DFT results

Crystal; Space group; Functional; Result
Y₆Sb₂AsTe₃; #12; r2SCAN+rVV10; ρλ product along the least favorable axis 39.5 ×10⁻¹⁶ Ω m²
La₂MgAu₃Ge₄; #115; r2SCAN; ρλ product along the least favorable axis 44.3 ×10⁻¹⁶ Ω m²
Ti2CrGe2; P4/mbm; r2SCAN; "ρλ product along the least favorable axis 19.8 ×10⁻¹⁶ Ω m²; current spin polarization 16 %"
Ni₉GaB₈; #63; r2SCAN; ρλ product along the least favorable axis 24.2 ×10⁻¹⁶ Ω m²
Ca2Au12Zn5; R-3m; r2SCAN; ρλ product along the least favorable axis 16.5 ×10⁻¹⁶ Ω m²
TiPdPt6; P4/mmm; r2SCAN; ρλ product along the least favorable axis 8.50 ×10⁻¹⁶ Ω m²
Ti₂FeNi; #123; r2SCAN; "ρλ product along the least favorable axis 7.88 ×10⁻¹⁶ Ω m²; current spin polarization 35 %"
Hf₃Zr₂Ge₃; #193; r2SCAN; ρλ product along the least favorable axis 30.1 ×10⁻¹⁶ Ω m²
Pr2Co14Al3; R-3m; r2SCAN; "ρλ product along the least favorable axis 20.1 ×10⁻¹⁶ Ω m²; current spin polarization 69 %"
La4Ni2Pd5; P2/m; r2SCAN; ρλ product along the least favorable axis 26.7 ×10⁻¹⁶ Ω m²
La₇NiPt₄; #8; r2SCAN; ρλ product along the least favorable axis 30.9 ×10⁻¹⁶ Ω m²
Ca₂Ag₃Al; #194; r2SCAN; ρλ product along the least favorable axis 26.7 ×10⁻¹⁶ Ω m²
AgAu2GeSe4; I222; r2SCAN+rVV10; ρλ product along the least favorable axis 42.0 ×10⁻¹⁶ Ω m²
Ba₄CuAg₃; #25; r2SCAN; ρλ product along the least favorable axis 33.9 ×10⁻¹⁶ Ω m²
Th₈Al₄H₁₁; #111; r2SCAN; ρλ product along the least favorable axis 87.4 ×10⁻¹⁶ Ω m²
Ba₂RhAuN; #123; r2SCAN+rVV10; ρλ product along the least favorable axis 27.9 ×10⁻¹⁶ Ω m²